DFT results

According to PBEsol+DMFT, Co2PtNi (Amm2) (-4.5% biaxial strain in the (100) plane) has a γ of 55.88 mJ/(mol K²).